First-principles data

| Formula | Space group | Case | Functional | Remark | Result |
|---|---|---|---|---|---|
| La3Cu2Al4 | C2/m | - | r2SCAN | - | volume per atom 23.1 A^3/atom |
| C9H5F3Hg | P2_12_12_1 | - | r²SCAN+rVV10 | - | n(F 2p) per atom summed over filled states 5.1; band center ε_2p − E_VBM of occupied F states -5.78 eV |
| ZnCd3SSe2Te | Cm | +3% uniaxial strain along [010], other dimensions held | Stillinger-Weber (force field) | - | min. optical phonon freq. at Γ (imag. as negative) 66.48 cm-1 |
| LaWO4Cl | Pnma | - | HSE06 | - | calculated electronic band gap 4.73 eV |
| Ga2TeS2 | I41md | at 300 K | r²SCAN+rVV10 | - | phonon frequency at which cumulative κ_lat reaches 50% of the total 27 cm-1; phonon frequency at which cumulative κ_lat reaches 90% of the total 88 cm-1 |
| MoCr2Rh5 | I4/mmm | - | r2SCAN | - | modulus of rigidity (G) 126 GPa; E 321 GPa; negative ratio of transverse to axial strain 0.27; theoretical density 10.8 g/cc; bulk modulus under hydrostatic loading 234 GPa; universal anisotropy index A^U 0.62 |
| MgCu2 in contact with AlAs (001) | - | - | r2SCAN | - | specific interfacial energy 0.62 J m⁻² |
| Cs3MnO4 | Imm2 | - | r²SCAN+U | - | second-order elastic constant C44 11.7 GPa; second-order elastic constant C55 4.5 GPa; second-order elastic constant C66 13.8 GPa |
| Pd9GaSn2 | P4/mmm | - | r2SCAN | - | D(EF) 0.65 per eV per atom |
| LaTi(PO4)2 | C2 | - | r²SCAN+U | - | energy offset ΔE to the next same-spin valence band 2.26 eV |
| Zr3Se | I-4 | - | PET-OMat-S (machine-learned potential) | - | stiffness matrix element C44 49.41 GPa; Poisson's ratio (Voigt–Reuss–Hill average) 0.295; vL (polycrystal) 5.002 km/s; transverse elastic wave velocity in the polycrystal 2.696 km/s; Debye temperature derived from elastic moduli 325.8 K |
| ordered In0.8Al0.2As | Imm2 | - | SevenNet-l3i5 (machine-learned potential) | - | min. optical phonon freq. at Γ (imag. as negative) 46.81 cm-1 |
| Li2BeO2 | P2 | - | r2SCAN | - | net magnetic moment μ 0.00 μB per atom |
| ordered CuTe0.25Se0.75 | Pmn2_1 | - | r2SCAN | - | worst-axis resistivity scaling figure of merit ρ0 × λ 16.5 ×10⁻¹⁶ Ω m² |
| La4SbPTe2 | P2/m | - | r²SCAN+rVV10 | - | D(EF) 0.47 per eV per atom |
| Rb2NaAl6F21 | C2 | - | r2SCAN | signs depend on the cell's orientation | d22 (SHG) 0.05 pm/V; d14 (SHG) -0.02 pm/V; d23 (SHG) -0.02 pm/V; d16 (SHG) 0.02 pm/V |
| BaCeN2 | P6_3/mmc | - | r2SCAN | - | ab-plane effective electron mass 0.72 m₀; me*[001] 0.66 m₀ |
| ordered Hf0.5Zr0.5Fe5 | Pmmm | - | r2SCAN | - | worst-axis resistivity scaling figure of merit ρ0 × λ 16.1 ×10⁻¹⁶ Ω m²; spin polarization of the current 26 % |
| BaScHS2 | P4/mmm | - | r2SCAN | - | E_above_hull 32 meV atom⁻¹; cohesive energy (E_coh) 4.74 eV atom⁻¹; theoretical density 3.86 g/cc |
| Si2Te3 | P-31m | sheet, 1 layer | rVV10 | - | cleaving energy 0.42 J m⁻² |
| NaCrTe2 | Fd-3m | - | HSE06 | - | calculated electronic band gap 0.43 eV |
| PbAl2Si2O8 feldspar | - | - | r2SCAN | - | bulk modulus divided by modulus of rigidity 2.64; vl 5.23 km/s; transverse elastic wave velocity vt 2.62 km/s; vm 2.94 km/s; Debye temperature 365 K; minimum lattice thermal conductivity κ_min 1.0 W/mK |
| AgGaTe2 | I-42d | - | strained cells' stresses (r²SCAN) | - | longitudinal elastic stiffness given to AMSET 70 GPa |
| ordered CuGe0.5Si0.5As2 | I-4 | - | HSE06 | - | calculated electronic band gap 0.00 eV |